Computed values

Compound & Space group & Case & Functional & Remark & Static dielectric constant κ & expt. \\
\hline
SiO2 & Cc, monoclinic & -0.8% biaxial strain in the (010) plane & r2SCAN & - & 3.8 & unstrained SiO2 (amorphous): static permittivity 3.9 (298 K) \\
K2AuBi & Cmcm, orthorhombic & - & r2SCAN and r2SCAN+rVV10 & - & 14.3 & - \\
BaGa2SiS6 & P1, triclinic & - & r2SCAN & - & 12.2 & - \\
HfO2 & C2/m, monoclinic & - & PBEsol & - & 14.2 & HfO2 (phase not stated): static permittivity 21 (approximate value) \\
BeZn4S5 & I-4m2, tetragonal & +2.4% biaxial strain in the (001) plane & PBEsol & - & 9.1 & - \\
Sr6ZrO8 & Fm-3m, cubic & - & r2SCAN & - & 13.7 & - \\
BaSrAgSb & F-43m, cubic & - & PBEsol & doubtful & 58.3 & - \\
Ca2BiSbO6 & R-3, rhombohedral & - & PBEsol & - & 22.7 & - \\